Calculated properties

Compound	Symmetry	Method	Remark	Result
SnV3Ge4	#215	PBE+rVV10L	-	volume of the conventional unit cell (Z = 1) 195.7 Å³
ZrMoWO8	Cm	GGA-PBEsol	-	volume of the conventional unit cell 363.7 Å³; number of atoms in the cell 22
sulvanite-type Cu3NbSe4	-	r²SCAN	-	cell volume 181.6 Å³; number of formula units Z 1; volume per atom 22.70 Å³
Mg3Pd2Hg	P4/mmm	r²SCAN	-	cell volume (6 atoms) 103.5 Å³; volume per atom 17.25 Å³
Pb3Si2GeC6	#157	GGA-PBEsol	-	cell volume 170.6 Å³; number of formula units Z 1
Mg3Ag4Ge	#139	r²SCAN	-	unit cell volume (16 atoms) 284.3 Å³; volume per atom 17.77 Å³
Sc5AlSn3	#193	r²SCAN	-	cell volume 397.1 Å³; number of formula units Z 2
Ti2PtAl3	P63/mmc	BLYP	doubtful	unit cell volume (Z = 2) 195.7 Å³
Ga2AlSb3	#156	PET-MAD-S 1.6 (machine-learned potential)	-	unit cell volume 174.7 Å³; number of formula units Z 1
Li2BaGeTeS3	#8	r²SCAN+rVV10	-	unit cell volume (16 atoms) 391.8 Å³; volume per atom 24.49 Å³
HfRu2P2	#139	HSE06	-	unit cell volume 143.0 Å³; number of formula units Z 2
Zn2Sn2Se3Te	Cm	GGA-PBEsol	-	conventional cell volume 419.0 Å³; number of atoms in the cell 16; volume per atom 26.19 Å³
Y3CrO4Se2	P-3m1	r²SCAN+rVV10	-	unit cell volume 165.1 Å³; number of formula units Z 1
Tl2MoBr4Cl2	#12	r²SCAN+U+rVV10	-	volume of the unit cell 519.1 Å³; number of atoms in the cell 18
BeSi4C4	#160	r²SCAN	-	unit cell volume (hexagonal axes) 281.3 Å³; number of formula units Z 3
Cs4AcY3Te8	C2/m	r²SCAN	-	unit cell volume (32 atoms) 1328 Å³